Calculated properties

quartz-type BPO4 in P3121
functional: r2SCAN
remark: with a line 84% as strong at 906 cm⁻¹
strongest infrared line between 770 and 1250 cm⁻¹: 1066 cm⁻¹